First-principles data

With r2SCAN + SOC, we obtain for LaCo₂Ge (space group P6₃/mmc, no. 194) a cobalt orbital moment m_orb for S ∥ c of 0.051 Bohr magnetons and a local orbital moment on Co for spin quantisation along the a axis of 0.082 Bohr magnetons.
With DFT-r2SCAN, we obtain for Y₅Ru₂Zn (space group I4/mcm, no. 140) a shear modulus of elasticity of 20.0 GPa, a Young's modulus E of 54.0 GPa, a Poisson ratio (ν) of 0.35, a volumetric mass density of 6.06 g/cm³, a bulk modulus of 59.1 GPa and an elastic anisotropy (universal index) of 0.68.
Calculations on Ca2V3O8 (space group C2/m) with r2SCAN+U yield an incompressibility of 132 GPa.
Calculations on amorphous Ge38As32S30 with r2SCAN+rVV10 (remark: a learned potential made the glass) yield a harmonic heat capacity at 100 K of 0.245 kJ/(kg K), a harmonic heat capacity at 150 K of 0.310 kJ/(kg K), a harmonic heat capacity at 200 K of 0.345 kJ/(kg K), a harmonic heat capacity at 250 K of 0.365 kJ/(kg K), a harmonic heat capacity at room temperature of 0.377 kJ/(kg K) and a harmonic heat capacity at 400 K of 0.390 kJ/(kg K).
With r2SCAN+U, we obtain for CsCrUO₆ (space group P2₁/c, no. 14) a mean Bader charge on cesium atoms of 0.92 e, a mean Bader charge on chromium atoms of 2.13 e, a mean Bader charge on uranium atoms of 3.08 e and a mean Bader charge on oxygen atoms of -1.02 e.
Calculations on non-crystalline (TiO₂)₀.₅₄₆(HfO₂)₀.₃₆₁(Al₂O₃)₀.₀₉₃ with r2SCAN+rVV10 (remark: a learned potential made the glass) yield a gravimetric density of 5.915 g/cm³, an elastic modulus of 146 GPa, a mean coordination of the cations of 5.84, a bond length averaged over all bonds of 1.991 Å and a formation energy relative to the pure elements of -3.42 eV per atom.
Calculations on PbTaF₇ (space group P2₁/m, no. 11) with DFT-r2SCAN yield a lattice vibrational free energy at 50 K of 50 meV atom⁻¹, a lattice vibrational free energy at 100 K of 46 meV atom⁻¹, a lattice vibrational free energy at 200 K of 30 meV atom⁻¹, a lattice vibrational free energy at 298 K of 5 meV atom⁻¹, a lattice vibrational free energy at 600 K of -109 meV atom⁻¹ and a lattice vibrational free energy at 1000 K of -318 meV atom⁻¹.
Calculations on La₂MnCo₃ (space group Cmcm, no. 63) with DFT-r2SCAN yield a maximum integrated spin magnetization within an atomic sphere of 3.46 Bohr magnetons and a total energy of the lowest non-AM ordering minus that of the lowest AM ordering of -28 meV per magnetic atom.